Computed values

Task: estimate the GGA-PBE result for La2YSe3Cl3 (P-62m, #189).
Answer: unit cell volume (Z = 1) 219.4 Å³

Q: What does GGA-PBEsol give for Sr4SeS3 (Pm-3m)?
A: The unit-cell volume (8 atoms) is 220.2 Å³.

Task: estimate the r²SCAN+rVV10 result for C10H8ClN (Pca21, #29).
Answer: unit cell volume (Z = 4) 804.8 Å³

Q: What does SevenNet-l3i5 (machine-learned potential) give for SnSiGe2 (Pmm2, #25)?
A: The unit-cell volume is 101.7 Å³ and the number of formula units Z is 1.